Computed values

crystal & space group & functional & occupation n_5p per Cs atom & barycentre of the filled part of the Cs 5p band referenced to the valence band edge Ev [eV] & occupation n_6d per Np atom & occupation n_5f per Np atom & barycentre of the filled part of the Np 5f band referenced to the valence band edge Ev [eV] & occupation n_4p per Se atom \\
\hline
Cs3Ca2NpSe6 & C2/m, no. 12 & r2SCAN+rVV10 & 6.0 & -8.25 & 2.5 & 3.9 & -0.85 & 5.0 \\